{"formula": "monoclinic K3NdAs2S8", "sg": "C2/c, No. 15", "xc": "r2SCAN+rVV10", "single-axis rms displacement u_rms (K, 298 K) [Å]": 0.222, "single-axis rms displacement u_rms (Nd, 298 K) [Å]": 0.118, "single-axis rms displacement u_rms (As, 298 K) [Å]": 0.125, "single-axis rms displacement u_rms (S, 298 K) [Å]": 0.147}
{"formula": "monoclinic La4FeOS6", "sg": "Cm, No. 8", "case": "temperature: 300 K", "xc": "r²SCAN", "median mean free path of heat carriers [nm]": 16, "thermal-conductivity-weighted median phonon group velocity [km s⁻¹]": 1.9, "median lifetime of heat-carrying phonons [ps]": 8.5}
{"formula": "triclinic Tl3RhF7", "sg": "P1, No. 1", "xc": "r2SCAN+rVV10", "net magnetization [μ_B/atom]": 0.00}
{"formula": "hexagonal TmNi2Al3", "sg": "P6/mmm, No. 191", "xc": "r²SCAN", "remark": "metallic, and in good metals electrons carry most of the heat", "K/G": 1.56, "compressional wave velocity [km s⁻¹]": 5.97, "transverse wave speed c_T [km s⁻¹]": 3.51, "Debye-averaged speed of sound [km s⁻¹]": 3.89, "T_D [K]": 466, "minimum lattice contribution to the thermal conductivity [W/m-K]": 1.2}
{"formula": "AuGaS2", "sg": "R-3m", "xc": "r²SCAN", "incompressibility [GPa]": 82}
{"formula": "trigonal Ba3YIr2O9", "sg": "P-3m1, No. 164", "xc": "r²SCAN", "shear modulus G [GPa]": 79.0, "elastic modulus [GPa]": 204, "Poisson ratio": 0.29, "theoretical density [g/cm^3]": 8.13, "hydrostatic bulk modulus [GPa]": 162, "universal anisotropy index A^U": 0.06}
{"formula": "WBO3", "sg": "P63/m", "xc": "r2SCAN+U", "phonon mean free path at 50% cumulative lattice thermal conductivity at room temperature (BTE, r2SCAN+U) [nm]": 57.2, "four-phonon contribution to the total scattering rate of heat-carrying phonons at room temperature (BTE, r2SCAN+U) [%]": 11.3}
{"formula": "tetragonal MoCr5Si2", "sg": "P-4m2, No. 115", "xc": "r²SCAN", "electron occupation of the 4d subshell per molybdenum atom": 5.4, "occupied Mo 4d band center relative to the Fermi level [eV]": -3.20, "electron occupation of the 3d subshell per chromium atom": 5.2, "occupied Cr 3d band center relative to the Fermi level [eV]": -2.42, "electron occupation of the 3p subshell per silicon atom": 3.0, "occupied Si 3p band center relative to the Fermi level [eV]": -4.39}
{"formula": "tetragonal ZrW2Mo5", "sg": "I4/mmm, No. 139", "xc": "EAM (force field)", "elastic stiffness c44 [GPa]": 114.6, "VRH Poisson's ratio": 0.307, "longitudinal sound velocity v_l (polycrystalline) [km s⁻¹]": 5.872, "transverse sound velocity v_t of the polycrystalline aggregate [km s⁻¹]": 3.101, "Θ_D (elastic) [K]": 406.9}
{"formula": "a-B–Si–O–N (21.3 at.% B, 18.1 at.% Si, 45.4 at.% O and 15.1 at.% N)", "xc": "r2SCAN+rVV10", "remark": "a learned potential made the glass", "dielectric constant (electronic part)": 2.48, "static dielectric constant κ": 4.30}
{"formula": "tetragonal MgPd12Ag3", "sg": "P4/mmm, No. 123", "xc": "r²SCAN", "interband contribution to ε_2 at 3 eV": 9.8, "interband contribution to ε_2 at 5 eV": 4.7}
{"formula": "tetragonal Ti4FeIr5", "sg": "P4/mmm, No. 123", "xc": "r²SCAN", "CIELAB lightness L*": 76, "CIELAB a* (+ red, − green)": -1, "CIE b*": -4, "chroma in the CIE L*a*b* colour space": 4}